Computed values

We ran r2SCAN meta-GGA on ZrMnZn11 in C2/m and found that its energy above hull is 23 meV/atom, its cohesive energy is 2.08 eV/atom, its states at Fermi level is 0.25 per eV per atom, its unenhanced Sommerfeld coefficient is 7.7 mJ/(mol K²) and its density is 7.52 g/cm³. We ran r2SCAN meta-GGA on Ruddlesden-Popper Sr4Ru3O10 in I4/mmm and found that its energy above hull is 11 meV/atom, its cohesive energy is 5.37 eV/atom, its states at Fermi level is 0.17 per eV per atom, its unenhanced Sommerfeld coefficient is 7.0 mJ/(mol K²) and its density is 6.19 g/cm³. We ran r2SCAN meta-GGA on monoclinic Au1 Ca4 Pd1 in C2/c and found that its energy above hull is 18 meV/atom, its cohesive energy is 3.22 eV/atom, its states at Fermi level is 0.53 per eV per atom, its unenhanced Sommerfeld coefficient is 7.50 mJ/(mol K²), its density is 4.37 g/cm³ and its formation energy with spin-orbit coupling is -0.583 eV/atom. We ran r2SCAN meta-GGA on cubic Ag3 Te1 in Pm-3m and found that its energy above hull is 102 meV/atom, its cohesive energy is 2.70 eV/atom, its states at Fermi level is 0.20 per eV per atom, its unenhanced Sommerfeld coefficient is 1.92 mJ/(mol K²), its density is 9.31 g/cm³ and its formation energy with spin-orbit coupling is 0.030 eV/atom. When monoclinic Ag5 O5 Te1 in C2/m is calculated with r2SCAN meta-GGA, the energy above hull is 62 meV/atom, the cohesive energy is 3.24 eV/atom, the states at Fermi level is 0.07 per eV per atom, the unenhanced Sommerfeld coefficient is 1.9 mJ/(mol K²), the density is 7.59 g/cm³ and the formation energy with spin-orbit coupling is -0.434 eV/atom. When Mg2Pd2In in Fdd2 is calculated with r2SCAN meta-GGA, the energy above hull is 95 meV/atom, the cohesive energy is 3.32 eV/atom, the states at Fermi level is 0.35 per eV per atom, the unenhanced Sommerfeld coefficient is 4.15 mJ/(mol K²) and the density is 6.97 g/cm³. We ran r2SCAN meta-GGA on orthorhombic Ca3 Ni2 in Cmmm and found that its energy above hull is 54 meV/atom, its cohesive energy is 3.16 eV/atom, its states at Fermi level is 0.61 per eV per atom, its unenhanced Sommerfeld coefficient is 7.15 mJ/(mol K²) and its density is 3.09 g/cm³. We ran r2SCAN meta-GGA on orthorhombic Al1 Cu3 Y2 in Fmmm and found that its energy above hull is 75 meV/atom, its cohesive energy is 4.21 eV/atom, its states at Fermi level is 0.68 per eV per atom, its unenhanced Sommerfeld coefficient is 9.54 mJ/(mol K²) and its density is 5.70 g/cm³. When rhombohedral Co3 Ir1 Zr2 in R-3m is calculated with r2SCAN meta-GGA, the energy above hull is 36 meV/atom, the cohesive energy is 5.88 eV/atom, the states at Fermi level is 0.70 per eV per atom, the unenhanced Sommerfeld coefficient is 9.84 mJ/(mol K²), the density is 10.27 g/cm³ and the formation energy with spin-orbit coupling is -0.433 eV/atom. We ran r2SCAN meta-GGA on hexagonal Ba1 In1 Sn1 in P-6m2 and found that its energy above hull is 57 meV/atom, its cohesive energy is 3.21 eV/atom, its states at Fermi level is 0.49 per eV per atom, its unenhanced Sommerfeld coefficient is 3.45 mJ/(mol K²), its density is 5.79 g/cm³ and its formation energy with spin-orbit coupling is -0.649 eV/atom. When orthorhombic Co2 Ga1 in Pnma is calculated with r2SCAN meta-GGA, the energy above hull is 62 meV/atom, the cohesive energy is 4.16 eV/atom, the states at Fermi level is 0.36 per eV per atom, the unenhanced Sommerfeld coefficient is 2.55 mJ/(mol K²) and the density is 8.71 g/cm³. When hexagonal Ga1 Rh1 Sc1 in P-62m is calculated with r2SCAN meta-GGA, the energy above hull is 41 meV/atom, the cohesive energy is 5.01 eV/atom, the states at Fermi level is 0.59 per eV per atom, the unenhanced Sommerfeld coefficient is 4.17 mJ/(mol K²) and the density is 7.19 g/cm³. When tetragonal Bi1 Co1 La2 Mg1 in P4/mmm is calculated with r2SCAN+rVV10, the energy above hull is 104 meV/atom, the cohesive energy is 4.04 eV/atom, the states at Fermi level is 0.44 per eV per atom, the unenhanced Sommerfeld coefficient is 5.20 mJ/(mol K²), the density is 7.11 g/cm³ and the formation energy with spin-orbit coupling is -0.469 eV/atom. We ran r2SCAN meta-GGA on Nb2Cr4Ga3C3 in C2/c and found that its energy above hull is 14 meV/atom, its cohesive energy is 5.12 eV/atom, its states at Fermi level is 0.62 per eV per atom, its unenhanced Sommerfeld coefficient is 17.4 mJ/(mol K²) and its density is 7.27 g/cm³. When monoclinic Hf1 N6 Sc2 Ti3 in C2/m is calculated with r2SCAN meta-GGA, the energy above hull is 30 meV/atom, the cohesive energy is 6.79 eV/atom, the states at Fermi level is 0.35 per eV per atom, the unenhanced Sommerfeld coefficient is 9.7 mJ/(mol K²), the density is 6.60 g/cm³ and the formation energy with spin-orbit coupling is -2.023 eV/atom. We ran r2SCAN meta-GGA on La3YPt8 in R3m and found that its energy above hull is 24 meV/atom, its cohesive energy is 6.27 eV/atom, its states at Fermi level is 0.28 per eV per atom, its unenhanced Sommerfeld coefficient is 8.0 mJ/(mol K²), its density is 14.57 g/cm³ and its formation energy with spin-orbit coupling is -1.135 eV/atom. When tetragonal Hf1 Rh5 Ti4 in P4/mmm is calculated with r2SCAN meta-GGA, the energy above hull is 44 meV/atom, the cohesive energy is 6.03 eV/atom, the states at Fermi level is 1.09 per eV per atom, the unenhanced Sommerfeld coefficient is 25.6 mJ/(mol K²), the density is 9.65 g/cm³ and the formation energy with spin-orbit coupling is -0.801 eV/atom. We ran r2SCAN meta-GGA on ZrZnInGa in Pmmm and found that its energy above hull is 38 meV/atom, its cohesive energy is 3.52 eV/atom, its states at Fermi level is 0.26 per eV per atom, its unenhanced Sommerfeld coefficient is 2.48 mJ/(mol K²) and its density is 7.75 g/cm³. We ran r2SCAN meta-GGA on tetragonal Cu3 Ni4 V1 in I4/mmm and found that its energy above hull is 75 meV/atom, its cohesive energy is 4.41 eV/atom, its states at Fermi level is 0.80 per eV per atom, its unenhanced Sommerfeld coefficient is 15.12 mJ/(mol K²) and its density is 8.95 g/cm³. We ran r2SCAN+rVV10 on hexagonal Bi1 Ni2 Te2 in P6_3/mmc and found that its energy above hull is 10 meV/atom, its cohesive energy is 3.65 eV/atom, its states at Fermi level is 0.54 per eV per atom, its unenhanced Sommerfeld coefficient is 6.40 mJ/(mol K²), its density is 8.87 g/cm³ and its formation energy with spin-orbit coupling is -0.153 eV/atom. We ran r2SCAN meta-GGA on tetragonal In3 Ni1 Pd12 in P4/mmm and found that its energy above hull is 45 meV/atom, its cohesive energy is 4.16 eV/atom, its states at Fermi level is 0.77 per eV per atom, its unenhanced Sommerfeld coefficient is 29.1 mJ/(mol K²) and its density is 11.25 g/cm³. We ran r2SCAN meta-GGA on tetragonal Pd2 Y1 Zn4 in P4_2/mnm and found that its energy above hull is 30 meV/atom, its cohesive energy is 3.17 eV/atom, its states at Fermi level is 0.34 per eV per atom, its unenhanced Sommerfeld coefficient is 5.53 mJ/(mol K²) and its density is 8.05 g/cm³. When hexagonal Ba5 Ca5 Sr1 in P-6m2 is calculated with r2SCAN meta-GGA, the energy above hull is 75 meV/atom, the cohesive energy is 1.97 eV/atom, the states at Fermi level is 0.74 per eV per atom, the unenhanced Sommerfeld coefficient is 19.2 mJ/(mol K²) and the density is 2.54 g/cm³. When MnIn2Se2S2 in R3m is calculated with r2SCAN+rVV10, the energy above hull is 91 meV/atom, the cohesive energy is 3.64 eV/atom, the states at Fermi level is 0.08 per eV per atom, the unenhanced Sommerfeld coefficient is 1.26 mJ/(mol K²) and the density is 4.86 g/cm³. We ran r2SCAN+rVV10 on monoclinic Ba7 Pt3 Sr1 in Cm and found that its energy above hull is 11 meV/atom, its cohesive energy is 3.82 eV/atom, its states at Fermi level is 0.57 per eV per atom, its unenhanced Sommerfeld coefficient is 14.9 mJ/(mol K²), its density is 5.19 g/cm³ and its formation energy with spin-orbit coupling is -0.523 eV/atom. We ran r2SCAN meta-GGA on cubic Ni3 O1 Pd1 in Pm-3m and found that its energy above hull is 259 meV/atom, its cohesive energy is 4.39 eV/atom, its states at Fermi level is 0.73 per eV per atom, its unenhanced Sommerfeld coefficient is 8.60 mJ/(mol K²) and its density is 8.94 g/cm³. We ran r2SCAN meta-GGA on trigonal Ir1 Pd1 Pt1 in P3m1 and found that its energy above hull is 94 meV/atom, its cohesive energy is 5.57 eV/atom, its states at Fermi level is 1.52 per eV per atom, its unenhanced Sommerfeld coefficient is 10.77 mJ/(mol K²), its density is 18.54 g/cm³ and its formation energy with spin-orbit coupling is 0.055 eV/atom. We ran r2SCAN meta-GGA on trigonal Mg1 Sc2 Zn3 in P-3m1 and found that its energy above hull is 6 meV/atom, its cohesive energy is 2.71 eV/atom, its states at Fermi level is 0.54 per eV per atom, its unenhanced Sommerfeld coefficient is 7.62 mJ/(mol K²) and its density is 4.81 g/cm³. When tetragonal Ag1 Ba1 In1 Sn2 in I-4m2 is calculated with r2SCAN meta-GGA, the energy above hull is 35 meV/atom, the cohesive energy is 3.20 eV/atom, the states at Fermi level is 0.20 per eV per atom, the unenhanced Sommerfeld coefficient is 2.35 mJ/(mol K²), the density is 6.81 g/cm³ and the formation energy with spin-orbit coupling is -0.436 eV/atom. We ran r2SCAN meta-GGA on BaMg6In4 in P-6m2 and found that its energy above hull is 9 meV/atom, its cohesive energy is 2.26 eV/atom, its states at Fermi level is 0.29 per eV per atom, its unenhanced Sommerfeld coefficient is 7.5 mJ/(mol K²) and its density is 4.34 g/cm³. We ran r2SCAN+rVV10 on monoclinic Au1 N1 Sr6 in C2/m and found that its energy above hull is 60 meV/atom, its cohesive energy is 2.96 eV/atom, its states at Fermi level is 0.64 per eV per atom, its unenhanced Sommerfeld coefficient is 12.08 mJ/(mol K²), its density is 3.93 g/cm³ and its formation energy with spin-orbit coupling is -0.424 eV/atom. When MgRh3In3 in R-3m is calculated with r2SCAN meta-GGA, the energy above hull is 17 meV/atom, the cohesive energy is 4.13 eV/atom, the states at Fermi level is 0.40 per eV per atom, the unenhanced Sommerfeld coefficient is 6.51 mJ/(mol K²) and the density is 8.92 g/cm³.